Computed values

RuNiCu9Al in P3m1, trigonal, neutral v_{Cu} (next to 8 Cu), 36-site supercell by r2SCAN+rVV10 → mean density of states in a window of roughly ±0.4 eV centred on E_F 0.628 states/eV per atom
Ba2ZnRhO6 in Fm-3m, at 600 K by DFT (r2SCAN) → frequency below which phonons contribute 50% of κ_L 78 cm-1, frequency below which phonons contribute 90% of κ_L 398 cm-1
Sr5Ge2Sb2 in Cmce, orthorhombic by r2SCAN+rVV10 → absolute value of the nuclear quadrupole coupling constant of antimony 30.4 MHz, max. NQR freq. (Sb) 8.08 MHz
KNaF2 in R-3m, rhombohedral by DFT (r2SCAN) → principal EFG component V_zz at the K site -2.69 ×10²¹ V/m², asymmetry parameter of the electric field gradient at K 0.00, absolute value of the nuclear quadrupole coupling constant of potassium 3.92 MHz, max. NQR freq. (K) 1.96 MHz, principal EFG component V_zz at the Na site 0.66 ×10²¹ V/m², asymmetry parameter of the electric field gradient at Na 0.00
RbOH·H2O in Cmc21, orthorhombic, Ba_{Rb}, optimal growth conditions for forming the defect by r2SCAN with HSE06 band edges → formation energy for E_F in the middle of the band gap 0.45 eV
NbV6Mo5 in Cmmm, orthorhombic by DFT (r2SCAN) → width of the hyperbolic region 0.00 eV, mean imaginary part of the interband dielectric function from 800 to 2500 nm 33
Hf5Fe4Pd in P4/mmm, tetragonal, (101)-oriented surface, 9.1 Å thick film by r2SCAN+rVV10 → E_vac − E_F 4.02 eV
K4LiPa3Se8 in R-3m, rhombohedral by r2SCAN+rVV10 → density of states at the Fermi level with spin-orbit coupling 0.48 per eV per atom
FrGaGe in P-6m2, hexagonal by DFT (r2SCAN) → average QTAIM atomic volume of Fr 42.7 Å^3, average QTAIM atomic volume of Ga 24.9 Å^3, average QTAIM atomic volume of Ge 32.8 Å^3
Ag2GeTe2S in Cmc21, orthorhombic, v_{Ag} by r2SCAN+rVV10 with HSE06 band edges → E(0/-) - E_VBM 0.05 eV, E_CBM - E(0/-) 0.63 eV
ZnGeSe2 in P3m1 by r2SCAN and r2SCAN+rVV10 (remark: signs depend on the cell's orientation) → electro-optical coefficient r51 11.8 pm/V, electro-optical coefficient r33 7.61 pm/V, electro-optical coefficient r22 -7.33 pm/V, electro-optical coefficient r13 4.43 pm/V
thortveitite-type Mg2As2O7 by DFT (r2SCAN) → shear modulus μ 56.4 GPa, modulus of elasticity 146 GPa, Poisson's ratio (μ) 0.29, ρ_calc 3.97 g/cm3, hydrostatic bulk modulus 114 GPa, universal anisotropy index A^U 0.39 [measured: density 3.982 g/cm³ (thortveitite type, directly measured density)]
C2Br4S2 in P21/c, monoclinic, at the lattice parameters of C2Cl4S2 by PET-MAD-S 1.6+D3(BJ) (machine-learned potential) (remark: without LO-TO splitting) → highest Γ-point phonon frequency 807 cm-1
BaInAmO4 in P21/c by DFT (r2SCAN) → formation energy relative to the convex hull 13 meV per atom, E_coh per atom 5.22 eV/atom, ρ_calc 8.37 g/cm3, E_form (SOC) -2.662 eV/atom
CaAsP2 in P-1 by DFT (r2SCAN) → average Bader charge of Ca 1.45 e, average Bader charge of As -0.58 e, average Bader charge of P -0.43 e
CaNi4P2 in P42/mnm by DFT (r2SCAN) → ε″ (interband, 0.5 eV) 105, ε″ (interband, 0.75 eV) 47, ε″ (interband, 1 eV) 39, ε″ (interband, 1.25 eV) 28, ε″ (interband, 1.5 eV) 19, ε″ (interband, 2 eV) 14